CoHfAs (space group Pnma, No. 62) was studied in PBEsol, where its unit cell volume equals 172.9 Å³, its number of formula units Z equals 4 and its volume per atom equals 14.41 Å³. Within LAK, ZnNiRhSc (space group F4̄3m, No. 216) is found to have a unit cell volume (16 atoms) of 238.0 Å³ and a volume per atom of 14.87 Å³. sinoite (disilicon dinitride oxide) was studied in PBEsol, where its unit cell volume (20 atoms) equals 240.0 Å³. ScPt2In (space group P4/mmm) was studied in HSE06, where its unit cell volume equals 70.46 Å³ and its number of atoms in the cell equals 4.